cubic AgLi in Pm-3m, on the lattice of MgAg
functional: WC
remark: doubtful
mean Fermi velocity: 9.057 10⁵ m/s

orthorhombic BaGe in Cmcm
functional: DFT-r2SCAN
remark: doubtful
mean Fermi velocity: 3.478 10⁵ m/s